DFT results

compound	symmetry	theory	formation energy [eV per atom]
Fr2WOCl5	I4mm, tetragonal	r2SCAN+U+rVV10	-1.83